Simulation summary

1. gallium(III) antimonide, Ga-site Be adjacent to Sb-site Si: HSE06 hybrid DFT pair binding energy for Fermi energy at the valence band edge (energy cost of separating the pair) -0.50 eV, pair binding energy for Fermi energy at mid-gap (energy cost of separating the pair) -0.50 eV, pair binding energy for Fermi energy at the conduction band edge (energy cost of separating the pair) -0.50 eV, pair binding energy for neutral pair from neutral constituents (energy cost of separating the pair) -0.50 eV
2. Sc8Ge3SbTe4 [R-3m]: r2SCAN meta-GGA modulus of rigidity (G) 45.8 GPa, elastic modulus (E) 113 GPa, Poisson's ratio 0.24, crystal density 5.24 g/cm^3, bulk modulus B 71.2 GPa, AU 0.40
3. normal spinel magnesium aluminium oxide, Mg-site Pr, optimal growth conditions for forming the defect: r²SCAN with HSE06 band edges (remark: further charges may be stable) E_form (EF at midgap) 1.62 eV
4. Co3Zn [P4/mmm], (110) surface, 7.1 Å film: DFT (PBEsol) E_vac − EF 4.75 eV
5. eulytite-type Bi4Ge3O12(100) grown on tetragonal Zr3GeO8(001): r²SCAN+rVV10 with HSE06 band edges VBO (Bi4Ge3O12 relative to Zr3GeO8) 0.53 eV
6. AgInSn [F-43m], (110) surface, 7.0 Å film: HSE06 hybrid DFT E_vac − EF 4.25 eV
7. tetragonal BaTiO3(100) covered by cubic TaN(100): r²SCAN+rVV10 minimum atom–atom distance between film and substrate 2.04 Å, potential step due to the interface dipole -1.27 eV
8. TiRuIrIn [F-43m], conduction electrons: r²SCAN with spin–orbit coupling (remark: The undoped crystal's own electrons and holes change the coefficient by 10 μV/K or more up to 10²¹ per cm³ at 300 K, up to 10²¹ at 600 K and up to 10²¹ at 900 K, and the second set's often at heavier doping and lower temperature too. Those values, of which some even have their sign reversed, hang on the overlap, and on giving electrons and holes the same relaxation time. HSE06 gives these bands a gap of 0.26 eV) thermopower at 300 K for a doping level of 1e+18 cm⁻³ -28 μV K⁻¹, thermopower at 300 K for a doping level of 1e+19 cm⁻³ -32 μV K⁻¹, thermopower at 300 K for a doping level of 1e+20 cm⁻³ -57 μV K⁻¹, thermopower at 300 K for a doping level of 1e+21 cm⁻³ -67 μV K⁻¹
9. ScHfCu10 [Pmmm]: r2SCAN meta-GGA average partial charge on scandium by Bader partitioning 1.65 e, average partial charge on hafnium by Bader partitioning 1.71 e, average partial charge on copper by Bader partitioning -0.34 e
10. Ba2YGaO5 [P21/c]: r2SCAN meta-GGA B0 81 GPa
11. RbHS2O7 [P21/c]: r2SCAN meta-GGA hull distance 0.0 meV atom⁻¹, crystal binding energy relative to isolated atoms 4.14 eV per atom, crystal density 2.66 g/cm^3
12. RbAlSiO4 [P63]: r2SCAN meta-GGA Rb 4p orbital occupancy per atom 5.9, occupied Rb 4p band center relative to the valence band maximum -8.62 eV, Al 3p orbital occupancy per atom 0.7, occupied Al 3p band center relative to the valence band maximum -3.69 eV, Si 3p orbital occupancy per atom 0.9, occupied Si 3p band center relative to the valence band maximum -4.01 eV
13. C6H6N4O2 [P-1]: HSE06 hybrid DFT calculated Eg (direct) 3.97 eV, calculated Eg^SOC 3.87 eV
14. Ba3Te2S [P-3m1]: r²SCAN+rVV10 and r²SCAN dimensionless Fröhlich coupling strength for electrons 1.84, electron polaron binding energy 41 meV, polaron mass for electrons 0.59 mₑ, hole–LO-phonon Fröhlich coupling αh 2.24, h⁺ polaron binding energy 51 meV, h⁺ polaron eff. mass 1.1 mₑ
15. C15H9BrCl2O [P21]: r²SCAN+rVV10 average partial charge on carbon by Bader partitioning 0.06 e, average partial charge on hydrogen by Bader partitioning 0.09 e, average partial charge on oxygen by Bader partitioning -1.18 e, average partial charge on bromine by Bader partitioning -0.07 e, average partial charge on chlorine by Bader partitioning -0.25 e
16. Tl3Sc2PaTe6 [C2/m]: r²SCAN+rVV10 saturation magnetization 0.060 T, spin polarization P at the Fermi energy 98 %
17. ZrP2S6 [P42/m], conduction electrons: r²SCAN with spin–orbit coupling maximum power factor per unit relaxation time (PF/τ) for Seebeck magnitudes ≥ 100 μV/K at 300 K 3.5 ×10¹⁰ W/(m K² s)
18. Y2Au3Ga5 [Cmc21]: r2SCAN meta-GGA density of states at the Fermi level with spin-orbit coupling 0.30 per eV per atom
19. vanadium(IV) oxide [P21/c]: r²SCAN+U V 3d orbital occupancy per atom 2.9, occupied V 3d band center relative to the valence band maximum -4.02 eV, O 2p orbital occupancy per atom 4.9, occupied O 2p band center relative to the valence band maximum -4.43 eV
20. Ba2SrS3 [P-3m1]: PET-MAD-S 1.6+D3(BJ) (machine-learned potential) elastic stiffness c44 38.58 GPa, Hill-averaged Poisson ratio 0.246, aggregate compressional wave velocity VP 4.643 km/s, polycrystalline shear wave velocity 2.695 km/s, Debye temperature from elastic constants 284.2 K
21. Ca2Mg2In2N [I41/amd], (101) surface, ending in Mg over CaN, Mg and In: r2SCAN meta-GGA out-of-plane displacement of outer magnesium atoms (positive away from the slab centre) -0.40 Å
22. Au8Zn [Immm]: r2SCAN meta-GGA wavelength at the reflectance minimum 460 nm, minimum reflectance of the dip 38 %
23. Y3Rh8Cu [R3m]: r2SCAN meta-GGA σ_abs/V for a small spherical nanoparticle in water at λ = 400–700 nm 15 μm²/μm³, σ_abs/V for a small spherical nanoparticle in water at λ = 700–1350 nm 3.2 μm²/μm³
24. SrLaAg2 [P4/mmm]: r2SCAN meta-GGA size of the La NMR quadrupolar coupling CQ 1.79 MHz, maximum lanthanum nuclear quadrupole resonance (NQR) frequency 0.383 MHz, principal component of the electric field gradient at the silver site -2.27 ×10²¹ V/m², electric field gradient asymmetry η at the silver nucleus 0.00
25. ThSeF2 [Pmmn]: r2SCAN meta-GGA average volume per atom 17.4 Å³ per atom
26. Ca2Co3Rh2B4 [Fmmm]: r2SCAN meta-GGA lightness in the CIE L*a*b* color space 77, colour parameter a* 0.00, CIE b* 5, C*ab 5
27. Rb3Sr2UO6 [C2/m], at 600 K: r²SCAN+U wavenumber below which modes carry 50% of the heat in a polycrystal with 100 nm grains 66 cm-1, wavenumber below which modes carry 90% of the heat in a polycrystal with 100 nm grains 395 cm-1
28. Ga4AlAsN6 [R3]: DFT (PBEsol) (remark: doubtful: the cell is unstable against strain in DFT) elastic stiffness c44 67.24 GPa, Hill-averaged Poisson ratio 0.362, aggregate compressional wave velocity VP 6.610 km/s, polycrystalline shear wave velocity 3.070 km/s, Debye temperature from elastic constants 452.6 K
29. Sc5Rh4Ir [P4/mmm]: r2SCAN meta-GGA elastic stiffness constant C11 252 GPa, elastic stiffness constant C12 109 GPa, elastic stiffness constant C13 110 GPa, elastic stiffness constant C33 250 GPa, elastic stiffness constant C44 62.8 GPa, elastic stiffness constant C66 64.4 GPa
30. NiZnSn [F-43m]: r²SCAN+rVV10 average volume per atom 16.7 Å³ per atom
31. In2AlCrS6 [C2/c]: r2SCAN meta-GGA me* at 6° from the ab-plane normal 1.7 mₑ, electron effective mass along a direction 6° from [100] 3.0 mₑ, me*[010] 4.2 mₑ
32. Na3Mn3CrS8 [R-3m]: r2SCAN meta-GGA mean Bader atomic volume of sodium 9.3 Å^3, mean Bader atomic volume of manganese 9.7 Å^3, mean Bader atomic volume of chromium 9.6 Å^3, mean Bader atomic volume of sulfur 27.3 Å^3